Computed values

Calculations on BaYb2CuO5 (Pnma) with r2SCAN+U yield a nearest neighbours (Cu–O) of 1.97 Å, a nearest neighbours (Yb–O) of 2.24 Å and a nearest neighbours (Ba–O) of 2.61 Å. Calculations on MgRh2Al (P4/mmm) with r²SCAN yield a nearest neighbours (Mg–Rh) of 2.62 Å and a nearest neighbours (Rh–Al) of 2.62 Å. With r2SCAN+U+rVV10, we obtain for K2MoBr6 (I4/m) a nearest neighbours (Mo–Br) of 2.53 Å and a nearest neighbours (K–Br) of 3.39 Å. With r2SCAN+U, we obtain for PbCuF5 (P-1) a nearest neighbours (Cu–F) of 1.86 Å and a nearest neighbours (Pb–F) of 2.21 Å. Calculations on WCr3 (Cmcm) with r²SCAN yield a nearest neighbours (Cr–Cr) of 2.56 Å and a nearest neighbours (W–Cr) of 2.57 Å. Calculations on HoNiGe3 (Cmmm) with r²SCAN yield a nearest neighbours (Ni–Ge) of 2.27 Å and a nearest neighbours (Ho–Ge) of 3.05 Å. Calculations on Ba20Al5Ru7O44 (Pm) with r²SCAN yield a nearest neighbours (Al–O) of 1.73 Å, a nearest neighbours (Ru–O) of 1.86 Å and a nearest neighbours (Ba–O) of 2.50 Å. Calculations on CsSeO3F (P21/c) with r²SCAN yield a nearest neighbours (Se–O) of 1.61 Å, a nearest neighbours (Se–F) of 1.77 Å and a nearest neighbours (Cs–O) of 3.10 Å. With r²SCAN, we obtain for NiPd3Ga2 (Ibam) a nearest neighbours (Ni–Ga) of 2.42 Å and a nearest neighbours (Pd–Ga) of 2.47 Å. Calculations on SrNdCuSe2S (Cmcm) with r²SCAN yield a nearest neighbours (Cu–S) of 2.44 Å, a nearest neighbours (Cu–Se) of 2.46 Å, a nearest neighbours (Nd–S) of 2.84 Å and a nearest neighbours (Sr–S) of 3.03 Å. Calculations on MgRh6P4 (P-6m2) with r²SCAN yield a nearest neighbours (Rh–P) of 2.31 Å and a nearest neighbours (Mg–P) of 2.88 Å. With r²SCAN, we obtain for Y3Pt4Ge13 (Cc) a nearest neighbours (Ge–Ge) of 2.47 Å, a nearest neighbours (Pt–Ge) of 2.52 Å and a nearest neighbours (Y–Ge) of 2.99 Å. Calculations on Fr3Cd2Cl7 (I4/mmm) with r2SCAN+rVV10 yield a nearest neighbours (Cd–Cl) of 2.58 Å and a nearest neighbours (Fr–Cl) of 3.53 Å. With r²SCAN, we obtain for BaIr2Zn2B (P4/mmm) a nearest neighbours (Ir–B) of 2.09 Å, a nearest neighbours (Ir–Zn) of 2.62 Å and a nearest neighbours (Ba–B) of 3.04 Å. Calculations on La3Mg3In8 (Immm) with r²SCAN yield a nearest neighbours (In–In) of 2.87 Å, a nearest neighbours (Mg–In) of 2.92 Å and a nearest neighbours (La–In) of 3.42 Å. Calculations on C10H17N3O4 (P2_1) with r2SCAN+rVV10 yield a nearest neighbours (H–O) of 0.98 Å, a nearest neighbours (H–N) of 1.02 Å, a nearest neighbours (C–H) of 1.08 Å, a nearest neighbours (C–O) of 1.24 Å and a nearest neighbours (C–N) of 1.33 Å. With r2SCAN+rVV10, we obtain for C7H17NO2Si (P2_1) a nearest neighbours (N–H) of 1.03 Å, a nearest neighbours (H–C) of 1.09 Å, a nearest neighbours (C–O) of 1.25 Å, a nearest neighbours (N–C) of 1.51 Å and a nearest neighbours (Si–C) of 1.87 Å. With r2SCAN+rVV10, we obtain for ZnH2Cl2 (P42/mmc) a nearest neighbours (H–H) of 0.74 Å and a nearest neighbours (Zn–Cl) of 2.27 Å. With r²SCAN, we obtain for Ba2TaO3N (Immm) a nearest neighbours (Ta–O) of 2.03 Å, a nearest neighbours (Ta–N) of 2.06 Å and a nearest neighbours (Ba–O) of 2.75 Å. With r2SCAN+rVV10, we obtain for C7H10N2O6 (P2_1) a nearest neighbours (H–O) of 0.97 Å, a nearest neighbours (H–N) of 1.02 Å, a nearest neighbours (C–H) of 1.07 Å and a nearest neighbours (C–O) of 1.22 Å. Calculations on Ho3Cu4Ge4 (Immm) with r²SCAN yield a nearest neighbours (Cu–Ge) of 2.46 Å and a nearest neighbours (Ho–Ge) of 2.91 Å. Calculations on Mg2PtAl6 (P-3m1) with r²SCAN yield a nearest neighbours (Pt–Al) of 2.58 Å and a nearest neighbours (Mg–Al) of 3.02 Å. Calculations on Ag5Al3 (C2/m) with r²SCAN yield a nearest neighbours (Ag–Al) of 2.75 Å. Calculations on K2AgAsI6 (R3) with r2SCAN+rVV10 yield a nearest neighbours (Ag–I) of 2.75 Å, a nearest neighbours (As–I) of 2.76 Å and a nearest neighbours (K–I) of 3.46 Å.